Computed values

Q: What does r2SCAN+rVV10 give for Ir2Ni2S5 [Pbcn, no. 60]?
A: The net moment is 0.00 μB/formula unit.

Task: estimate the r²SCAN result for Cr3BTeO9 [P63, no. 173] (remark: another spin order may be lower).
Answer: net moment 9.00 μB/formula unit

Q: What does PBE give for Co3Nb3Ge2Si [P-62m, no. 189] (remark: another spin order may be lower)?
A: The net moment is 1.57 μB/formula unit.

Task: estimate the r²SCAN result for AlPtDy [Pnma, no. 62] (remark: 4f moments left out).
Answer: net moment 0.00 μB/formula unit

Task: estimate the r²SCAN result for BiRbS2 [P63/mmc, no. 194].
Answer: net moment 0.00 μB/formula unit

Task: estimate the r2SCAN+rVV10 result for KCeSiSe4 [P21].
Answer: net moment 1.00 μB/formula unit

Q: What does r²SCAN give for Ba2K2SCl4 [P4/nmm, no. 129]?
A: The net moment is 0.00 μB/formula unit.

Task: estimate the optPBE-vdW result for NdTe2 [P4/nmm] (remark: other calculations of this phase find no net moment).
Answer: net moment 3.20 μB/formula unit

Q: What does r2SCAN+U give for NiW2O6 [Fm-3m] (remark: the magnetic order is undecided)?
A: The net moment is 0.00 μB/formula unit.

Task: estimate the r2SCANh result for Ga16Ca7TeSe16S16 [P2, no. 3].
Answer: net moment 0.00 μB/formula unit

Q: What does PBEsol give for B2 platinum manganese [Pm-3m, no. 221] (remark: not the ground state)?
A: The net moment is 4.35 μB/formula unit.

Q: What does r²SCAN give for TiKCs2F6 [I4/mmm, no. 139] (remark: the magnetic order is undecided)?
A: The net moment is 1.0 μB/formula unit.

Task: estimate the SOGGA result for Sn2FeTi5O [Cm, no. 8] (remark: another spin order may be lower).
Answer: net moment 2.67 μB/formula unit

Q: What does r2SCAN+U give for Tl2VO4 [P-3m1]?
A: The net moment is 0.00 μB/formula unit.

Q: What does r²SCAN give for Ca3CCl [Pm-3m, no. 221]?
A: The net moment is 0.00 μB/formula unit.

Q: What does r²SCAN give for In2IrO6 [P42/mnm]?
A: The net moment is 0.00 μB/formula unit.

Task: estimate the r²SCAN result for RuLiO3 [R-3, no. 148].
Answer: net moment 0.00 μB/formula unit

Task: estimate the r²SCAN result for Mo8Ni3N12 [R-3, no. 148] (remark: the magnetic order is undecided).
Answer: net moment 1.80 μB/formula unit

Task: estimate the LDA result for PdCeCd [P-62m, no. 189].
Answer: net moment 0.60 μB/formula unit

Q: What does r²SCAN give for TcAu2Tl5 [P3]?
A: The net moment is 0.00 μB/formula unit.

Task: estimate the r²SCAN result for YCuTeSe [P3m1].
Answer: net moment 0.00 μB/formula unit

Q: What does r2SCAN+U give for V3Cr2O6 [C2/m, no. 12]?
A: The net moment is 0.00 μB/formula unit.

Task: estimate the r2SCAN+U result for Mo2NiPbO8 [P-3m1, no. 164].
Answer: net moment 2.00 μB/formula unit

Task: estimate the PBE+U result for VNiLa2O6 [P21/c, no. 14].
Answer: net moment 3.0 μB/formula unit

Task: estimate the r²SCAN result for Heusler InAu2La.
Answer: net moment 0.00 μB/formula unit

Task: estimate the r²SCAN result for Ni3Cu3Pt2Fe2 [Pm, no. 6] (remark: another spin order may be lower).
Answer: net moment 7.90 μB/formula unit

Q: What does LDA give for CrFeSiGe [P21, no. 4] (remark: another spin order may be lower)?
A: The net moment is 1.55 μB/formula unit.

Task: estimate the r2SCANh result for Cu16ReB15S32 [P-4].
Answer: net moment 0.00 μB/formula unit

Task: estimate the r²SCAN result for BeZr3B3N [R3m, no. 160].
Answer: net moment 0.00 μB/formula unit

Task: estimate the r2SCAN+rVV10 result for KIrSe2 [R-3m].
Answer: net moment 0.00 μB/formula unit

Q: What does r²SCAN give for PdPt3Ga2Al2 [P21]?
A: The net moment is 0.00 μB/formula unit.

Q: What does r²SCAN give for FeMo11Si24 [C2, no. 5]?
A: The net moment is 0.00 μB/formula unit.